Li2MgMo6CN8 (R3m) | r²SCAN | E_f: -0.74 eV atom⁻¹
Pd2V5Mo2N6 (P3m1, trigonal) | r²SCAN+rVV10 | E_f: -1.03 eV atom⁻¹
CaCdNH (P63mc) | PBEsol+D3(BJ)-ATM | E_f: -0.44 eV atom⁻¹
NiZn5 (P-62m, hexagonal) | r²SCAN+rVV10 | E_f: -0.12 eV atom⁻¹
Cu2NbSe4 (P-42m, tetragonal) | r²SCAN+rVV10 | E_f: -0.49 eV atom⁻¹
ZnAg3 (Pm-3m, cubic) | RPA@r²SCAN | E_f: -0.04 eV atom⁻¹
Hg2USe2 (C2/m, monoclinic) | r²SCAN+rVV10 | E_f: -0.81 eV atom⁻¹
Ca2Mn3CuGe4 (P-4m2, tetragonal) | r²SCAN | E_f: -0.48 eV atom⁻¹
Cd4TeSe3 (Pmm2) | r²SCAN+rVV10 | E_f: -0.67 eV atom⁻¹
MnSc2O4(OH) (P1, triclinic) | r²SCAN+rVV10 | E_f: -2.91 eV atom⁻¹
Cr2Co5Ni (I4/mmm, tetragonal) | GGA-PBEsol (remark: doubtful) | E_f: 0.01 eV atom⁻¹
BaSr2LaRh (P4/mmm, tetragonal) | r²SCAN | E_f: -0.22 eV atom⁻¹
Cu16Cd7PtO32 (I-4) | r²SCAN+U | E_f: -0.79 eV atom⁻¹
Rb2NiCl7 (C2/c, monoclinic) | r²SCAN+U+rVV10 | E_f: -1.17 eV atom⁻¹
Y2Pd5Ga (I4mm, tetragonal) | r²SCAN | E_f: -0.82 eV atom⁻¹
Cs5Th10Ga24 (Pmm2, orthorhombic) | r²SCAN+rVV10 | E_f: -0.58 eV atom⁻¹
Mn2CoInC (P4/mmm, tetragonal) | r²SCAN | E_f: -0.03 eV atom⁻¹
Al2NP (Cm, monoclinic) | SCAN (remark: doubtful: it includes the strain energy of another functional's geometry) | E_f: -1.01 eV atom⁻¹
Li17EuTa18O35N (Cm) | r²SCAN | E_f: -2.52 eV atom⁻¹
CsZnInCl4 (P21/m, monoclinic) | r²SCAN+rVV10 | E_f: -1.62 eV atom⁻¹
SrPtGa (P-6m2) | mBEEF | E_f: -0.90 eV atom⁻¹
Ta2Pt (I4/mmm, tetragonal) | PET-OMat-S (machine-learned potential) | E_f: -0.44 eV atom⁻¹
Sr2MnRh3Ge4 (P-4m2, tetragonal) | r²SCAN | E_f: -0.64 eV atom⁻¹
C15 LaRh2 (Fd-3m), on the r2SCAN structure | RPA | E_f: -0.62 eV atom⁻¹